Calculated properties

We ran DFT (r2SCAN) on alpha-B in R-3m (at 2.5 GPa) and found that its entropy S at T = 298.15 K is 5.077 J/(mol K). As measured, B (β-rhombohedral, R-3m) at ambient pressure has a standard entropy of 6 J/(mol K) (298 K).